DFT results

PmSc(BO$_3$)$_2$ in R$\bar{3}$ by r2SCAN → average volume per atom 11.4 Å3/atom